{"compound": "Ba6CdNb2O18Sn3", "space_group": "I4/m", "method": "an optimally tuned hybrid (PBE-based)", "optimally tuned short-range exact-exchange fraction [%]": 24.3, "Wannier function spread (tuning orbital) [Å²]": 1.39}
{"compound": "InZrS2", "space_group": "P-3m1", "method": "r2SCAN meta-GGA", "frequency of the lowest Γ-point optical mode [cm-1]": 4, "ω_max(Γ) without LO-TO splitting [cm-1]": 332}
{"compound": "face-centered cubic Li", "method": "DFT-LDA", "remark": "doubtful: it includes the strain energy of another functional's geometry", "energy relative to bcc [meV/atom]": -6.01}
{"compound": "Hg2AsI", "space_group": "R3m", "system": "(11-20) surface, 4.4 Å film", "method": "DFT-LDA", "calculated lowest direct band-gap energy E_dir [eV]": 1.995}